| formula | space group | case | theory | remark | result |
|---|---|---|---|---|---|
| yavapaiite-type BaGe(PO4)2 | C2/m | As on Ge's site | HSE06 hybrid DFT | - | transition level above valence band (+1/-1) 3.50 eV; transition level below conduction band (+1/-1) 3.03 eV |
| wurtzite GaN | P63mc | As on N's site next to a vacancy of Ga | HSE06 hybrid DFT | As_N–v_Ga(0) can rearrange into a lower defect; As_N–v_Ga can rearrange into a lower defect | transition level above valence band (0/-1) 2.13 eV; transition level below conduction band (0/-1) 1.06 eV |